Crystal, Method, Remark, Electron chemical potential at 300 K [eV], log10 of the compensating charge concentration in cm⁻³, Solid solubility as log10(atoms/cm³), Supersaturation expressed as a chemical potential difference [eV]
"GeO2–SnO2 alloy (45% SnO2) doped with Ga to 10^15.8 cm⁻³, grown at 1000 °C, anion share 0.9 and a hydrogen partial pressure of 10^0 bar, with a post-growth anneal at 1000 °C", VASP (PBEsol with hybrid band edges), "hydrogen from H2 or its compound with the anion, whichever gives it the lower chemical potential", 0.775, 15.5, 18.26, -1.21